Calculated properties

monoclinic La4Pd5Cu2 [P2/m] by r2SCAN => total magnetic moment 0.00 μB/formula unit
cubic lanthanum borate [Pm-3m] by r2SCAN => total spin moment per formula unit 0.00 μB
monoclinic Pt6SbAsTe2 [P21/m] by r2SCAN+D4 => total spin moment 0.00 μB per formula unit
orthorhombic K2Zn3Te4 [Ibam] by r2SCAN+rVV10 => magnetic moment 0.00 μB/formula unit
monoclinic RbTa(PO4)2 [C2/m] by r2SCAN+rVV10 => net moment 0.00 μB/formula unit
CaPtGa [Pnma] by r2SCAN+rVV10 => total spin moment per formula unit 0.00 μB
monoclinic GdY3Fe4O12 [Pm] by r2SCAN+U (remark: the magnetic order is undecided) => net moment 7.0 μB per formula unit
orthorhombic CuCd2GaTe4 [Pmn21] by r2SCAN+rVV10 => magnetic moment 0.00 μB/formula unit
rhombohedral FeAl3B6O15 [R3] by PBE+U (remark: another spin order may be lower) => total magnetic moment per formula unit 5.0 μB
Ba2Nb4O7 [I4/mmm] by r2SCAN (remark: the magnetic order is undecided) => net moment per formula unit 0.29 μB
orthorhombic ThIr [Cmcm] by r2SCAN => total magnetic moment 0.00 μB per formula unit
tetragonal Ca3TiO5 [I4/mcm] by r2SCAN+rVV10 => net moment 0.00 μB per formula unit
Co3Ni [R-3m] by HSE03 => magnetic moment per formula unit 6.58 μB
tetragonal MnNi6Al [P4/mmm] by PBEsol => net magnetic moment 5.03 μB/formula unit
trigonal cesium antimony iodide [P-3m1] by r2SCAN+rVV10 => net moment 0.00 μB per formula unit
orthorhombic lutetium molybdate by PBE0 => magnetic moment per formula unit 0.00 μB